Computed values

When Al1 H12 O12 Sb1 Zn2 (P-3, #147) is calculated with r2SCAN+rVV10, the mean Bader basin volume (Zn) is 9.4 Å³, the mean Bader basin volume (Al) is 3.2 Å³, the mean Bader basin volume (Sb) is 8.8 Å³, the mean Bader basin volume (O) is 15.4 Å³ and the mean Bader basin volume (H) is 1.8 Å³.
When As1 Li2 Rb1 (Fm-3m, #225) is calculated with vdW-DF3-opt1, the lowest optical phonon at the zone centre (negative if imaginary) is 97.66 cm⁻¹.
When Cs2PtC2(10-10) [P-3m1]/MoSe2(0001) [P63/mmc] is calculated with r2SCAN+rVV10, the work of separation is 0.305 J/m², the shortest distance across is 3.74 Å and the interface dipole is -2.38 eV.
When Al1 B2 Ir1 Rh4 Sc2 (P4/mbm, #127) is calculated with r2SCAN meta-GGA, the shear modulus is 112 GPa and the Young's modulus is 286 GPa.
When Au1 Se2 Y1 (Ima2, #46) is calculated with r2SCAN meta-GGA, the field gradient Vzz (Y) is 6.67 ×10²¹ V/m² and the field gradient's asymmetry (Y) is 0.38.
We ran HSE06 hybrid DFT on MoAsF6 (R-3) and found that its computed band gap is 3.49 eV.
We ran r2SCAN+rVV10 on the (0 0 1) surface plane of Ba5 F1 Sb3 (I4/mcm, #140) (half a plane of SbF termination above 2 Ba, from the bulk band edges) and found that its surface ionization energy is 3.68 eV.
We ran r2SCAN meta-GGA on BeTe (F-43m) and found that its formation energy is -0.47 eV per atom.
When Br6 Cs1 Li1 Tc1 (P312, #149) is calculated with r2SCAN+rVV10, the volume is 35.2 Å³ per atom.
When a Zr atom occupying a Tm lattice site in I1 O1 Tm1 (P4/nmm, #129) (in the growth that favours it most) is calculated with r2SCAN+rVV10 with HSE06 band edges, the formation energy with Fermi level at valence band top (charge +1) is -2.44 eV and the formation energy with Fermi level at valence band top (charge 0) is 0.50 eV.
We ran r2SCAN meta-GGA on Hf1 La2 O12 Ta2 Zr1 (Pc, #7) and found that its shear modulus is 83 GPa and its Young's modulus is 213 GPa.
We ran r2SCAN+U on pyroxene SrMnGe2O6 and found that its bulk modulus is 102 GPa.
We ran r2SCAN meta-GGA on P2 Pd1 Sr2 (C2/m, #12) and found that its bulk modulus is 64 GPa.
When Na2Rh2NpS6 (C2/m) is calculated with r2SCAN meta-GGA, the electron mass (along b) is 1.1 m_e, the electron mass (at 6° from a) is 1.1 m_e and the electron mass (at 6° from the normal to the ab plane) is 3.0 m_e.
When Ba2 Np1 S6 Sc1 (P21/c, #14) is calculated with r2SCAN+rVV10, the electrons per atom (filled shells, Ba 5p) is 6.0, the band centre from the valence band top (filled shells, Ba 5p) is -12.11 eV, the electrons per atom (filled shells, Sc 3d) is 1.7, the electrons per atom (filled shells, Np 6d) is 2.7, the electrons per atom (filled shells, Np 5f) is 3.9 and the band centre from the valence band top (filled shells, Np 5f) is -1.09 eV.
We ran r2SCAN+rVV10 on CrTiSe4 (P2/m) and found that its field gradient Vzz (Cr) is 2.61 ×10²¹ V/m², its field gradient's asymmetry (Cr) is 0.61, its quadrupole coupling size (Cr) is 9.47 MHz, its highest NQR line (Cr) is 5.02 MHz, its field gradient Vzz (Ti) is -2.37 ×10²¹ V/m² and its field gradient's asymmetry (Ti) is 0.10.
We ran r2SCAN meta-GGA on Ge1 N4 Si1 Zn2 (I-42m, #121) and found that its static dielectric constant is 9.5.
We ran r2SCAN meta-GGA on Ga1 Hf2 N1 (P63/mmc, #194) and found that its magnetic moment is 0.00 μB per atom.
We ran r2SCAN meta-GGA on Cd3 Li1 O4 Rb1 (Cm, #8) and found that its computed least direct gap is 1.21 eV.
When Ho3GaO6 (Cmc21) is calculated with r2SCAN meta-GGA, the powder d is 0.95 pm/V, the largest d with pump and harmonic polarised alike is 1.68 pm/V and the Miller ratio is 0.040 pm/V.
When a Ga antisite on the Ca site in Ca1 Ga2 O4 (P21/c, #14) (site 4e at 0.46 0.24 0.15) is calculated with r2SCAN with HSE06 band edges (remark: further charges may be stable), the zero phonon line (hole capture at charge -1) is 3.98 eV, the relaxation energy (hole capture at charge -1) is 1.27 eV, the mean phonon energy (hole capture at charge -1) is 48 meV, the lower bound on the Huang Rhys factor (hole capture at charge -1) is 26.3, the classical barrier to nonradiative capture (hole capture at charge -1) is 1.44 eV and the emission peak if radiative (hole capture at charge -1) is 2.71 eV.
We ran phonons alone in r2SCAN, at 300 K on C1 Ru3 Th1 (Pm-3m, #221) and found that its mean free path of electrons at 300 K in r2SCAN is 17.8 nm.
When SrMoO3 (Pm-3m) is calculated with DFT-LDA, the density is 6.40 g/cm³, the energy above competing phases is -29 meV/atom and the states at Fermi level is 0.34 per eV per atom. In experiments on it, the density is 6.127 g/cm³ (cubic perovskite, theoretical density).
We ran r2SCAN with spin–orbit coupling on C19H24Cl2N2O9 (P1, #1) and found that its r2SCAN gap with the coupling is 3.01 eV.
When a C atom occupying an O lattice site in Cu2 O4 Sr1 (I41/a, #88) is calculated with r2SCAN with HSE06 band edges (remark: further charges may be stable), the unpaired electrons (charge +1) is 1.
When a neutral As vacancy (site 3 of 4) in Al3 As2 P1 (Pm, #6) (48-atom cell) is calculated with r2SCAN meta-GGA, the net spin moment of the cell is 1 μB and the largest spin moment on one atom is 0.149 μB.
We ran r2SCAN meta-GGA on Co1 Fe1 Rh2 (I-4m2, #119) and found that its mean Bader basin volume (Fe) is 10.4 Å³, its mean Bader basin volume (Co) is 10.9 Å³ and its mean Bader basin volume (Rh) is 15.4 Å³.
We ran r2SCAN meta-GGA on Y5Ru2Au (I4/mcm) and found that its permittivity at 633 nm (ε1) is -2.4 and its permittivity at 633 nm (ε2) is 24.
When Al1 Gd3 Mg1 S7 (P63, #173) is calculated with r2SCAN meta-GGA, the nearest neighbours (Al–S) is 2.23 Å, the nearest neighbours (Mg–S) is 2.53 Å and the nearest neighbours (Gd–S) is 2.78 Å.
We ran r2SCAN meta-GGA on F6 K1 Rh1 Tl1 (P312, #149) and found that its field gradient Vzz (K) is 0.55 ×10²¹ V/m², its field gradient's asymmetry (K) is 0.00, its quadrupole coupling size (K) is 0.805 MHz, its highest NQR line (K) is 0.402 MHz, its field gradient Vzz (Tl) is 14.5 ×10²¹ V/m² and its field gradient's asymmetry (Tl) is 0.00.
When GaSb4Te7 (P-3m1) is calculated with r2SCAN+rVV10, the nearest neighbours (Ga–Te) is 2.95 Å and the nearest neighbours (Sb–Te) is 2.99 Å.
We ran r2SCAN meta-GGA on Ce3Cu4Sn4 (Immm) and found that its formation energy is -0.54 eV per atom.